## cubic Ru (Fm3̄m)
DFT (PBEsol) results
conventional cell volume: 53.51 Å³
number of atoms in the cell: 4
volume per atom: 13.38 Å³

## cubic Ni (Fm3̄m)
r2SCAN meta-GGA results
conventional cell volume (4 atoms): 42.16 Å³

## tetragonal Rb₅AgO₂S (P4/mmm)
r2SCAN meta-GGA results
conventional cell volume (9 atoms): 286.3 Å³
volume per atom: 31.81 Å³

## Ag2PdO2 (Immm)
r2SCAN meta-GGA results
conventional cell volume (10 atoms): 136.4 Å³

## Zn7S5Se2 (C2/m)
MACE-MPA-0 (machine-learned potential) results
conventional cell volume (Z = 2): 486.4 Å³

## ThReSi3 (I4mm)
r2SCAN+rVV10 results
conventional cell volume: 182.7 Å³
number of atoms in the cell: 10

## tetragonal Ca₃Hg₂Ga intermetallic (P4/mmm)
optB86b-vdW results
conventional cell volume (6 atoms): 152.5 Å³

## TiNb2Mo3Co7 (R3m)
r2SCAN meta-GGA results
remark: doubtful
conventional cell volume (hexagonal axes): 517.9 Å³
number of atoms in the cell: 39

## RaAg6F12 (R-3m)
r2SCAN meta-GGA results
conventional cell volume (hexagonal axes): 845.9 Å³
number of atoms in the cell: 57

## IrZn (R-3m)
r2SCAN meta-GGA results
conventional cell volume (hexagonal axes, Z = 6): 168.0 Å³
volume per atom: 14.00 Å³

## cubic CoCuAl intermetallic (F4̄3m)
DFT (PBEsol) results
conventional cell volume: 163.2 Å³
number of atoms in the cell: 12

## tetragonal K₂GaF₅ (potassium gallium fluoride) (P4/mmm)
PET-MAD-S 1.6 (machine-learned potential) results
conventional cell volume (8 atoms): 134.2 Å³

## gamma-Ge₃N₄
revPBE+D3 results
conventional cell volume (Z = 8): 559.4 Å³

## L12 YPt₃
r2SCAN meta-GGA results
conventional cell volume: 68.96 Å³
number of formula units Z: 1
volume per atom: 17.24 Å³

## Sc3Pd2Al3Si (P-62m)
r2SCAN+SOC results
conventional cell volume: 157.8 Å³
number of formula units Z: 1

## cubic Cs₂RbScF₆ (cesium rubidium scandium fluoride) (Fm3̄m)
SevenNet-0 (machine-learned potential) results
conventional cell volume: 863.5 Å³
number of formula units Z: 4
volume per atom: 21.59 Å³

## tetragonal FrLiCdS₂ (francium lithium cadmium sulfide) (I4̄m2)
r2SCAN+rVV10 results
conventional cell volume (10 atoms): 259.3 Å³

## tetragonal UIr₂Si₂ (uranium iridium silicide) (I4/mmm)
r2SCAN meta-GGA results
conventional cell volume: 165.2 Å³
number of atoms in the cell: 10

## cubic ThRu₂Sn intermetallic (Fm3̄m)
r2SCAN meta-GGA results
conventional cell volume (16 atoms): 310.1 Å³

## rhombohedral MoCuIn₂₆P₂₆ (molybdenum copper indium phosphide) (R3m)
r2SCAN+rVV10 results
conventional cell volume (hexagonal axes): 4039 Å³
number of atoms in the cell: 162

## monoclinic Sr₂Zn₂Ga intermetallic (C2/m)
r2SCAN meta-GGA results
conventional cell volume (Z = 4): 531.0 Å³
volume per atom: 26.55 Å³

## tetragonal Ni₈Bi₈SI (P4)
r2SCAN meta-GGA results
conventional cell volume: 414.0 Å³
number of atoms in the cell: 18

## hexagonal CaIn₂Sb₂ (calcium indium antimonide) (P6₃/mmc)
r2SCAN+rVV10 results
conventional cell volume: 317.1 Å³
number of atoms in the cell: 10

## rhombohedral ScGaN₂ (scandium gallium nitride) (R3̄m)
r2SCAN meta-GGA results
conventional cell volume (hexagonal axes): 124.4 Å³
number of formula units Z: 3

## rhombohedral In₅AsSb₄ (R3̄m)
DFT (PBEsol) results
conventional cell volume (hexagonal axes): 794.0 Å³
number of formula units Z: 3
volume per atom: 26.47 Å³

## rhombohedral In₆NP₄As (R3)
LC-ωPBE results
conventional cell volume (hexagonal axes, Z = 3): 822.6 Å³

## orthorhombic Hf₃Cu₄Ga₄ intermetallic (Immm)
r2SCAN meta-GGA results
conventional cell volume: 338.4 Å³
number of atoms in the cell: 22

## cubic PtIn₂ intermetallic (Fm3̄m)
r2SCAN+rVV10 results
conventional cell volume (Z = 4): 259.1 Å³

## monoclinic ordered ZnS₀.₆Se₀.₄ (C2)
MACE-MPA-0 (machine-learned potential) results
conventional cell volume: 431.2 Å³
number of atoms in the cell: 20

## AlB2-type WB2 (P6/mmm)
r2SCAN meta-GGA results
conventional cell volume (3 atoms): 26.25 Å³
volume per atom: 8.750 Å³

## orthorhombic LiCaFe₄P₄ (lithium calcium iron phosphide) (Cmmm)
r2SCAN meta-GGA results
conventional cell volume: 275.2 Å³
number of formula units Z: 2
volume per atom: 13.76 Å³

## orthorhombic GeCoSi (Pnma)
PET-OMat-S (machine-learned potential) results
conventional cell volume (12 atoms): 165.1 Å³